DFT results

Within DFT (PBEsol), Zn<sub>2</sub>Mg<sub>2</sub>TeS<sub>3</sub> (Cm) is found to have an E<sub>f</sub> of -0.9 eV/atom.

Within DFT (r2SCAN), Sc<sub>8</sub>P<sub>3</sub>NSe<sub>4</sub> (R-3m) is found to have an E<sub>f</sub> of -1.8 eV/atom.

NiTaTe<sub>5</sub> (Cmcm) was studied in hybrid DFT (HSE06) (remark: doubtful: it includes the strain energy of another functional's geometry), where its E<sub>f</sub> equals -0.4 eV/atom.

HfY<sub>2</sub>MgO<sub>6</sub> (P2<sub>1</sub>/c) was studied in MS0 (remark: doubtful: it includes the strain energy of another functional's geometry), where its E<sub>f</sub> equals -3.6 eV/atom.

NiYGe<sub>3</sub> (Cmmm) was studied in optB86b-vdW, where its E<sub>f</sub> equals -0.6 eV/atom.

Hf3Zr3As3PN2 (Cm) was studied in DFT (PBEsol), where its E<sub>f</sub> equals -1.4 eV/atom.

Within DFT (r2SCAN), Cr<sub>2</sub>YSi<sub>2</sub>C (P4/mmm) is found to have an E<sub>f</sub> of -0.5 eV/atom.

Cu<sub>2</sub>Rh (P-3m1) was studied in DFT (r2SCAN), where its E<sub>f</sub> equals 0.0 eV/atom.

Within DFT (r2SCAN), SnGa<sub>2</sub>Zr<sub>5</sub> (I4/mcm) is found to have an E<sub>f</sub> of -0.6 eV/atom.

Within r2SCAN+D4, Hg<sub>4</sub>Cd<sub>2</sub>SeS<sub>5</sub> (Cm) is found to have an E<sub>f</sub> of -0.4 eV/atom.

Al<sub>2</sub>LaScO<sub>6</sub> (P-3m1) was studied in DFT (PBEsol), where its E<sub>f</sub> equals -3.2 eV/atom.

Within WC, CaMgGa3 (I-4m2) is found to have an E<sub>f</sub> of -0.4 eV/atom.

CaSr<sub>4</sub>Si<sub>2</sub> (C2/m) was studied in DFT (r2SCAN), where its E<sub>f</sub> equals -0.4 eV/atom.

Within PET-MAD-S 1.6 (machine-learned potential), MgPb<sub>4</sub>S<sub>3</sub>Se<sub>2</sub> (I4mm) is found to have an E<sub>f</sub> of -0.8 eV/atom.

chalcopyrite GaLiSe<sub>2</sub> was studied in hybrid DFT (HSE06), where its E<sub>f</sub> equals -1.0 eV/atom.

Within DFT (r2SCAN), BaCd(SeO4)2 (R-3) is found to have an E<sub>f</sub> of -1.4 eV/atom.